Formula	Symmetry	Method	Result
Ag$_2$HfS$_3$ (silver hafnium sulfide)	Cmce	HSE06 hybrid DFT	calculated direct gap E$_g$^dir 2.28 eV
Sr$_2$NiWO$_6$ (strontium nickel tungsten oxide)	C2/m	r2SCAN+U shifted to the HSE06 gap	direct-transition absorption onset at α = 1 × 10⁴ cm⁻¹ 4.58 eV; calculated E$_{onset}$ − E$_g$ 0.16 eV; direct-transition absorption onset at α = 10 × 10⁴ cm⁻¹ 4.70 eV; coefficient of direct absorption for 589 nm light 0.00 per μm; ideal solar cell efficiency for a 0.5 μm thick absorber with direct absorption only 0.0 %
EuIrP (europium iridium phosphide)	P2$_1$3	r2SCAN meta-GGA	F$_{vib}$ including zero-point energy at 50 K 33 meV per atom; F$_{vib}$ including zero-point energy at 100 K 28 meV per atom; F$_{vib}$ including zero-point energy at 200 K 6 meV per atom; F$_{vib}$ including zero-point energy at 298 K -26 meV per atom; F$_{vib}$ including zero-point energy at 600 K -166 meV per atom; F$_{vib}$ including zero-point energy at 1000 K -411 meV per atom
Pm$\bar{3}$n Cr$_3$Si(100)/P6$_3$/mmc Nb$_4$AlC$_3$(0001) interface, lattice match 2	-	r2SCAN+rVV10	work of separation per unit area 4.66 J m-2; smallest cross-interface atomic separation 2.52 Å; Φ(Cr$_3$Si) − Φ(Nb$_4$AlC$_3$) 0.0545 eV
C10H18CaCl2F2N2O4	P21	HSE06 hybrid DFT	calculated direct gap E$_g$^dir 6.25 eV; bandgap calculated with spin–orbit coupling (SOC) 6.25 eV
TiTaZn2	P4/mmm	DFT (PBEsol)	B$_0$ 147 GPa
Hf3Ti2Zn3	Immm	r2SCAN meta-GGA	formation energy per atom -0.17 eV atom⁻¹
Re$_3$B (rhenium boride)	Cmcm	r2SCAN meta-GGA	electronic density of states N(E$_F$) with SO coupling 0.56 per eV per atom